By experiment, one obtains for Li2Pt3B (P4332, cubic P4_332) a Sommerfeld coefficient of 7.02 mJ/(mol K²). By experiment, one obtains for As (rhombohedral) a Sommerfeld coefficient of 0.2 mJ/(mol K²). Measurements on NbC (nearly stoichiometric, composition closest to 1:1) yield a Sommerfeld coefficient of 2.84 mJ/(mol K²). By experiment, one obtains for TiNi2Al (Fm-3m, Heusler) a Sommerfeld coefficient of 13.368 mJ/(mol K²).